With r2SCAN+rVV10 with HSE06 band edges, we obtain for I-4 ZnAl2Se4(100) on R-3m Ba3P2O8(01-15) a valence band lineup (film measured from the substrate) of -0.22 eV and a conduction band lineup (film measured from the substrate) of -4.05 eV. With r2SCAN+rVV10 with HSE06 band edges, we obtain for Fm-3m BaSe(100) on Pmc21 AlGaN2(010) [wurtzite (10-10)] a valence band lineup (film measured from the substrate) of 0.623 eV and a conduction band lineup (film measured from the substrate) of -1.10 eV. Calculations on Ba₂MgWO₆(110) [Fm-3m]/BeTe(110) [F-43m] with r2SCAN+rVV10 with HSE06 band edges yield a valence band lineup (film measured from the substrate) of -3.43 eV and a conduction band lineup (film measured from the substrate) of -1.52 eV. With r2SCAN+rVV10 with HSE06 band edges, we obtain for ZrOS(100) [P2₁3]/SrTiN₂(001) [P4/nmm] a valence band lineup (film measured from the substrate) of -0.154 eV and a conduction band lineup (film measured from the substrate) of 1.41 eV. Calculations on MgI₂(0001) [P-3m1]/GeTe(100) [Fm-3m], coincidence cell 2 with r2SCAN+rVV10 with HSE06 band edges yield a valence band lineup (film measured from the substrate) of -2.55 eV and a conduction band lineup (film measured from the substrate) of 1.31 eV. With r2SCAN+rVV10 with HSE06 band edges, we obtain for K₃AuO(110) [Pm-3m]/Sb₂Te₃(0001) [R-3m] a valence band lineup (film measured from the substrate) of -0.0452 eV and a conduction band lineup (film measured from the substrate) of 1.15 eV. With r2SCAN+rVV10 with HSE06 band edges, we obtain for RbAgO(100) [I4/mmm]/GaAs(110) [F-43m] a valence band lineup (film measured from the substrate) of -1.39 eV and a conduction band lineup (film measured from the substrate) of 0.190 eV. With r2SCAN+rVV10 with HSE06 band edges, we obtain for Mg₂SiO₄(010) [Pnma]/Ca₅P₃O₁₂F(10-11) [P6₃/m] a valence band lineup (film measured from the substrate) of 0.0672 eV and a conduction band lineup (film measured from the substrate) of -0.696 eV. With r2SCAN+rVV10 with HSE06 band edges, we obtain for InSe(0001) [P-6m2]/SnSe₂(0001) [P-3m1] a valence band lineup (film measured from the substrate) of 0.87 eV and a conduction band lineup (film measured from the substrate) of 0.70 eV. With r2SCAN+rVV10 with HSE06 band edges, we obtain for GaN(110) [F-43m]/ZnSnSb₂(110) [I-42d] a valence band lineup (film measured from the substrate) of -2.08 eV and a conduction band lineup (film measured from the substrate) of 0.57 eV. Calculations on AlSb(110) [F-43m]/ZrO₂(110) [Pca2₁] with r2SCAN+rVV10 with HSE06 band edges yield a valence band lineup (film measured from the substrate) of 4.15 eV and a conduction band lineup (film measured from the substrate) of 0.20 eV. Calculations on Bi₂Te₃(0001) [R-3m]/TlBr(110) [Pm-3m] with r2SCAN+rVV10 with HSE06 band edges yield a valence band lineup (film measured from the substrate) of 0.204 eV and a conduction band lineup (film measured from the substrate) of -1.38 eV. With r2SCAN+rVV10, we obtain for Si₃Ge(112) [P-4m2] [diamond structure (110)]/Ge(110) [Fd-3m] (remark: not checked against measurements) a valence band lineup (film measured from the substrate) of -0.57 eV and a conduction band lineup (film measured from the substrate) of -0.48 eV. With r2SCAN+rVV10 with HSE06 band edges, we obtain for GaP(100) [F-43m]/SrBi₂Ta₂O₉(100) [Cmc2₁] a valence band lineup (film measured from the substrate) of 2.16 eV and a conduction band lineup (film measured from the substrate) of 0.63 eV. With r2SCAN+rVV10 with dielectric-dependent hybrid r2SCAN band edges, we obtain for I-42d CuGaS2(110) on I-42d CuAlS2(110) a valence band lineup (film measured from the substrate) of 0.41 eV. With r2SCAN+rVV10 with HSE06 band edges, we obtain for LiBr(100) [Fm-3m]/NaLuS₂(10-14) [R-3m] a valence band lineup (film measured from the substrate) of -1.22 eV and a conduction band lineup (film measured from the substrate) of 1.66 eV.